DFT results

WMoN2 in Amm2 was studied in PET-OMAD-S (machine-learned potential), where its cell volume V equals 319.9 Å³, its number of atoms in the cell equals 32 and its volume per atom equals 9.997 Å³. HfZr2Se6 in I4/mmm was studied in DFT-PBEsol, where its cell volume V equals 411.6 Å³, its number of atoms in the cell equals 18 and its volume per atom equals 22.87 Å³. Au8Al2Bi in C2/m was studied in DFT-r2SCAN, where its cell volume V equals 406.6 Å³ and its number of atoms in the cell equals 22. Within HISS, V2MoSi2 in P4/mbm is found to have a cell volume V (10 atoms) of 130.2 Å³ and a volume per atom of 13.02 Å³.